* Al₃Te₄ [C2/m]: LDA electronic DOS in a window of about ±0.2 eV centered on the Fermi energy 0.234 states/eV per atom